Computed values

Al3Ru2 (P-3m1), on the lattice of Al3Ni2 by r²SCAN => lowest optical phonon at the zone centre (negative if imaginary) 178.7 cm⁻¹
ZrReSi (P4/nmm), (111) surface by r²SCAN => surface energy 1.73 J/m2
cerium rhodium telluride CeRhTe (F$\bar{4}$3m) by r²SCAN => site moments (Ce) 0.94 μB, site moments (Rh) -0.05 μB
Ti contact on AlGaSb$_{2}$(001) by r2SCAN with HSE06 band edges (remark: this method failed a lab check: a barrier's change between two contacts on one III–V crystal; this method failed a lab check: a barrier's change between two nitrides or other such compounds on Si or Ge) => electron barrier 0.38 eV, hole barrier 0.47 eV